Calculated properties

When Rb2Cd(SeO3)2 [R-3m] is calculated with r2SCAN, the vibrational contribution to the entropy at 50 K is 43 J/(mol K), the vibrational contribution to the entropy at 100 K is 120 J/(mol K), the vibrational contribution to the entropy at 200 K is 235 J/(mol K), the vibrational contribution to the entropy at 298 K is 320 J/(mol K), the vibrational contribution to the entropy at 600 K is 490 J/(mol K) and the vibrational contribution to the entropy at 1000 K is 624 J/(mol K). When ZrFeRhGa [F-43m] is calculated with PBEsol+DMFT, the electronic specific-heat coefficient γ is 1.576 mJ/(mol K²).